First-principles data

MoSi2-type CuHf$_{2}$ [I4/mmm] was studied in PBEsol, where its ρ(300 K) equals 24.6 uOhm cm.